Calculated properties

According to PBEsol, vanadium disilicide (VSi₂) (No. 225) has a unit cell volume (12 atoms) of 184.7 Å³.
At the GAM level, NaCl-type indium(III) phosphide shows a conventional cell volume of 173.4 Å³, a number of formula units Z of 4 and a volume per atom of 21.67 Å³.
At the vdW-DF-cx level, SrSbF (No. 11) shows a cell volume V of 149.8 Å³ and a number of formula units Z of 2.
At the r²SCAN level, Fr₂NbSeICl₄ (No. 107) shows a unit cell volume of 652.9 Å³, a number of formula units Z of 2 and a volume per atom of 36.27 Å³.
At the r²SCAN level, Li2BeSn (F-43m) shows a volume of the conventional unit cell (Z = 4) of 238.6 Å³ and a volume per atom of 14.91 Å³.
At the PBEsol level, UFeSe₃ (No. 63) shows a unit cell volume of 372.0 Å³ and a number of atoms in the cell of 20.
At the PBEsol level, NiAg (No. 65) shows a cell volume (4 atoms) of 54.70 Å³ and a volume per atom of 13.68 Å³.
According to r²SCAN, Hf₂ReCo (No. 225) has a unit cell volume (16 atoms) of 266.6 Å³.
At the r²SCAN level, Pd₃AuSn₂Sb₆ (No. 148) shows a cell volume (hexagonal axes) of 854.3 Å³ and a number of formula units Z of 3.
According to GFN1-xTB (tight binding), molybdenum sulfoselenide (MoSeS) (No. 187) (remark: doubtful: it relaxed to a cell whose proportions differ from the given one's by over 8%) has a unit-cell volume of 228.8 Å³ and a number of atoms in the cell of 12.
At the LDA level, cadmium(II) chloride (CdCl₂) (No. 58) shows a volume of the unit cell of 137.8 Å³, a number of atoms in the cell of 6 and a volume per atom of 22.96 Å³.
At the PBEsol level, LaNbCo4 (F-43m) shows a cell volume V of 326.4 Å³ and a number of atoms in the cell of 24.
According to MACE-MPA-0 (machine-learned potential), HfZr₂TiO₈ (No. 121) has a volume of the unit cell of 273.4 Å³ and a number of formula units Z of 2.
At the PBEsol level, TaWCN (No. 156) shows a volume of the conventional unit cell (8 atoms) of 84.82 Å³.
At the r²SCAN level, SrRh₂B₂N (No. 139) shows a unit cell volume of 150.6 Å³ and a number of formula units Z of 2.
According to HSE06+D3(BJ), Te4SbAs3I4 (Cm) has a conventional cell volume (Z = 2) of 755.8 Å³.
At the r²SCAN level, GeSi₂C₃ (No. 8) shows a unit cell volume of 135.9 Å³ and a number of atoms in the cell of 12.
According to r²SCAN, BaLuPt₂ (No. 31) has a volume of the unit cell of 199.4 Å³ and a number of formula units Z of 2.
At the r²SCAN level, CsKGe₂Br₆ (No. 6) shows a unit-cell volume of 365.1 Å³, a number of formula units Z of 1 and a volume per atom of 36.51 Å³.
According to r²SCAN, Ir₃Ge₇ (No. 229) has a volume of the conventional unit cell of 659.6 Å³, a number of formula units Z of 4 and a volume per atom of 16.49 Å³.
At the PET-OMat-S (machine-learned potential) level, Ca2PtCu3 (R-3m) shows a unit-cell volume (hexagonal axes, 18 atoms) of 317.6 Å³ and a volume per atom of 17.64 Å³.
At the PBEsol level, rock-salt scandium monoantimonide (No. 225) shows a volume of the unit cell of 195.5 Å³, a number of atoms in the cell of 8 and a volume per atom of 24.44 Å³.
According to LDA, hcp Hf (P63/mmc) has a unit cell volume (2 atoms) of 41.83 Å³.
At the r²SCAN level, BeHgF₃ (No. 221) shows a unit cell volume (5 atoms) of 53.22 Å³.
According to r²SCAN, Be2ZnCdSe4 (I-4) has a conventional cell volume of 335.7 Å³ and a number of formula units Z of 2.
According to r²SCAN, alpha-manganese monoarsenide has a volume of the unit cell (4 atoms) of 69.52 Å³.
According to r2SCAN+D4, beta-antimony(III) bromide has a cell volume (16 atoms) of 552.3 Å³.
At the vdW-DF level, Pb₂IrRhN₂ (No. 47) shows a cell volume of 120.2 Å³ and a number of atoms in the cell of 6.
At the r2SCAN+rVV10 level, ThTaN3 (Pnma) shows a unit cell volume (Z = 4) of 260.2 Å³ and a volume per atom of 13.01 Å³.
According to PBEsol, ZrGa₂F₈ (No. 12) has a unit-cell volume of 314.7 Å³, a number of formula units Z of 2 and a volume per atom of 14.31 Å³.
At the PBEsol level, AuCu I shows a unit cell volume of 28.43 Å³ and a number of formula units Z of 1.
At the rev-vdW-DF2 level, PSBr (No. 57) shows a unit cell volume (12 atoms) of 364.9 Å³.